1. Rb₃CsBr₄ (Cmmm, orthorhombic): r²SCAN+rVV10 energy above hull 18 meV/atom, cohesive energy 3.14 eV/atom, density 3.51 g/cm³
2. MgSc₃N (P2/m, monoclinic): DFT-r2SCAN energy above hull 60 meV/atom, cohesive energy 4.56 eV/atom, density 3.02 g/cm³